Within MACE-MPA-0 (machine-learned potential), Co3Ni3Ge2Si4 (Pm) is found to have a cell volume of 143.1 Å³ and a number of formula units Z of 1.
Within PBEsol, tetragonal Ti3Nb intermetallic (I4/mmm, #139) is found to have a unit cell volume (Z = 2) of 134.2 Å³ and a volume per atom of 16.77 Å³.